r²SCAN+rVV10 run on TaTl2RbSe4 [I-42m] finished: 4p orbital population per Rb atom (occupied states) = 6.0, normalized first moment of the occupied Rb 4p projected density of states about the VBM = -10.32 eV, 6s orbital population per Tl atom (occupied states) = 1.9, normalized first moment of the occupied Tl 6s projected density of states about the VBM = -4.02 eV, 6p orbital population per Tl atom (occupied states) = 1.0, 5d orbital population per Ta atom (occupied states) = 3.7
r²SCAN run on ZnPd3Sr6 [P2_1/m] finished: 4d orbital population per Pd atom (occupied states) = 9.7, DOS-weighted average of E − E_F over occupied Pd 4d states = -2.82 eV, 3d orbital population per Zn atom (occupied states) = 10, DOS-weighted average of E − E_F over occupied Zn 3d states = -7.46 eV
r²SCAN run on CuPtHfSc [F-43m] finished: 3d orbital population per Cu atom (occupied states) = 9.7, DOS-weighted average of E − E_F over occupied Cu 3d states = -3.37 eV
r²SCAN run on GaZn6Au6 [P6/mmm] finished: 4p orbital population per Ga atom (occupied states) = 2.3, DOS-weighted average of E − E_F over occupied Ga 4p states = -3.81 eV
r²SCAN run on Al3NbTi2 [Cmmm] finished: 3d orbital population per Ti atom (occupied states) = 2.9, DOS-weighted average of E − E_F over occupied Ti 3d states = -1.47 eV, 4d orbital population per Nb atom (occupied states) = 4.5, DOS-weighted average of E − E_F over occupied Nb 4d states = -2.09 eV, 3p orbital population per Al atom (occupied states) = 2.3, DOS-weighted average of E − E_F over occupied Al 3p states = -3.12 eV
r²SCAN+rVV10 run on PuLi2I6 [P-31m] finished: 6d orbital population per Pu atom (occupied states) = 2.4, 5f orbital population per Pu atom (occupied states) = 5.1, normalized first moment of the occupied Pu 5f projected density of states about the VBM = -1.26 eV, 5p orbital population per I atom (occupied states) = 5.3, normalized first moment of the occupied I 5p projected density of states about the VBM = -1.36 eV
r²SCAN run on Sr2(CN2)ICl [Cm] finished: 3p orbital population per Cl atom (occupied states) = 5.8, normalized first moment of the occupied Cl 3p projected density of states about the VBM = -1.86 eV
r²SCAN run on Mg2TiPt9 [P4/mmm] finished: 3d orbital population per Ti atom (occupied states) = 2.8, DOS-weighted average of E − E_F over occupied Ti 3d states = -2.97 eV, 5d orbital population per Pt atom (occupied states) = 9.0, DOS-weighted average of E − E_F over occupied Pt 5d states = -3.48 eV
r²SCAN run on SnCeBa2O6 [Fm-3m] finished: 5s orbital population per Sn atom (occupied states) = 0.7, normalized first moment of the occupied Sn 5s projected density of states about the VBM = -5.60 eV, 5p orbital population per Sn atom (occupied states) = 0.9, normalized first moment of the occupied Sn 5p projected density of states about the VBM = -3.09 eV, 2p orbital population per O atom (occupied states) = 5.0, normalized first moment of the occupied O 2p projected density of states about the VBM = -1.43 eV
r²SCAN run on ordered V3In0.5Ga0.5 [Pm-3] finished: 3d orbital population per V atom (occupied states) = 3.9, DOS-weighted average of E − E_F over occupied V 3d states = -1.44 eV, 5s orbital population per In atom (occupied states) = 1.2, DOS-weighted average of E − E_F over occupied In 5s states = -6.73 eV, 5p orbital population per In atom (occupied states) = 2.8, DOS-weighted average of E − E_F over occupied In 5p states = -2.78 eV
r²SCAN run on Ga3ZnZr4 [Pmm2] finished: 4d orbital population per Zr atom (occupied states) = 3.0, DOS-weighted average of E − E_F over occupied Zr 4d states = -1.40 eV, 3d orbital population per Zn atom (occupied states) = 9.9, DOS-weighted average of E − E_F over occupied Zn 3d states = -7.06 eV, 4s orbital population per Ga atom (occupied states) = 1.1, DOS-weighted average of E − E_F over occupied Ga 4s states = -6.53 eV
r²SCAN run on Al6ThY [P-6m2] finished: 3p orbital population per Al atom (occupied states) = 2.0, DOS-weighted average of E − E_F over occupied Al 3p states = -3.25 eV
r²SCAN+rVV10 run on NpU2Tl3S6 [C2/m] finished: 6s orbital population per Tl atom (occupied states) = 1.9, normalized first moment of the occupied Tl 6s projected density of states about the VBM = -5.89 eV, 6p orbital population per Tl atom (occupied states) = 0.9, 6d orbital population per U atom (occupied states) = 2.1, 5f orbital population per U atom (occupied states) = 3.1, normalized first moment of the occupied U 5f projected density of states about the VBM = -0.75 eV
r²SCAN run on SnY4Ge2 [I-42d] finished: 4d orbital population per Y atom (occupied states) = 2.0, DOS-weighted average of E − E_F over occupied Y 4d states = -2.29 eV, 5s orbital population per Sn atom (occupied states) = 1.3, DOS-weighted average of E − E_F over occupied Sn 5s states = -7.58 eV, 5p orbital population per Sn atom (occupied states) = 3.2, DOS-weighted average of E − E_F over occupied Sn 5p states = -2.11 eV
r²SCAN run on Ag2Y5Sb [I4/mcm] finished: 5p orbital population per Sb atom (occupied states) = 3.9, DOS-weighted average of E − E_F over occupied Sb 5p states = -3.09 eV
r²SCAN+rVV10 run on CsRbGa2Br8 [R-3] finished: 5p orbital population per Cs atom (occupied states) = 6.0, normalized first moment of the occupied Cs 5p projected density of states about the VBM = -6.21 eV, 4p orbital population per Rb atom (occupied states) = 6.0, normalized first moment of the occupied Rb 4p projected density of states about the VBM = -8.96 eV, 4s orbital population per Ga atom (occupied states) = 0.9, normalized first moment of the occupied Ga 4s projected density of states about the VBM = -6.74 eV